DFT results

Q: What does r²SCAN give for Cr3MnPd12 (P4/mmm)?
A: The mean Bader atomic volume of chromium is 10.7 Å³, the mean Bader atomic volume of manganese is 10.8 Å³ and the mean Bader atomic volume of palladium is 16.2 Å³.

Q: What does r²SCAN give for Hf4GeAs3 (P-3m1)?
A: The bare intraband plasma frequency ħω_p is 3.51 eV, the lowest of the three principal unscreened plasma energies is 2.59 eV, the position of the lowest plasmon resonance is 19.01 eV, the plasmonic quality factor −ε1/ε2 at 633 nm is 0.03, the solar-weighted absorptance of an optically thick sample is 49 % and the T_lum (film thickness 10 nm) is 33 %.

Q: What does HSE06 with spin–orbit coupling give for holes in the valence band of Sr2IrTaO6 (C2/m)?
A: The S at carrier concentration 1e+18 cm⁻³ and T = 600 K is 801 μV/K, the S at carrier concentration 1e+19 cm⁻³ and T = 600 K is 603 μV/K, the S at carrier concentration 1e+20 cm⁻³ and T = 600 K is 405 μV/K and the S at carrier concentration 1e+21 cm⁻³ and T = 600 K is 209 μV/K.

Q: What does r²SCAN with spin–orbit coupling give for Th(SeO3)2 (P2_1/c)?
A: The spin splitting ΔEVB is 0.00 meV, the linear spin-splitting coefficient for holes is 0.00 eV Å, the energy separation of the spin-split conduction bands is 0.00 meV and the spin-splitting coefficient αCB is 0.00 eV Å.

Q: What does DD-RSH-CAM give for interstitial W in 2H-WS2 (P63/mmc)?
A: The triple donor level (3+/2+) above Ev is 0.27 eV, the triple donor level (3+/2+) below Ec is 1.35 eV, the double donor level (2+/+) above Ev is 0.79 eV, the double donor level (2+/+) below Ec is 0.82 eV, the donor level (+/0) above Ev is 1.08 eV and the donor level (+/0) below Ec is 0.53 eV.

Q: What does r²SCAN give for Ca3Au3In (Pnma) (remark: metallic, and in good metals electrons carry most of the heat)?
A: The B/G is 2.68, the longitudinal wave velocity is 3.27 km s⁻¹, the sound velocity vT (shear mode) is 1.63 km s⁻¹, the average sound velocity is 1.83 km s⁻¹, the T_Debye is 188 K and the glass limit of κ_lat is 0.43 W/(m K).

Task: estimate the r²SCAN+rVV10 result for C4H12N2O13Si6 (C2/c).
Answer: theoretical E_gap 5.60 eV

Task: estimate the r²SCAN+rVV10 result for NaCl (100) deposited on CuAlTe2 (001).
Answer: work of interfacial separation 0.116 J m-2, shortest interfacial contact distance 3.69 Å and potential step due to the interface dipole -0.0380 eV